DFT results

At the TPSS level, Zr3ScIn2Al2 (No. 107) (remark: doubtful: it includes the strain energy of another functional's geometry) shows a mixing enthalpy with respect to P4/mmm Zr2InAl and P4/mmm Sc2InAl of 9.406 meV atom⁻¹.